DFT-PBEsol gives ScHf2Al3 (Imma) a unit cell volume (24 atoms) of 442.3 Å³. DFT-PBEsol predicts that tetragonal Sr-Ag-Sn compound SrAgSn3 (#107) has a volume of the conventional unit cell of 273.5 Å³ and a number of atoms in the cell of 10.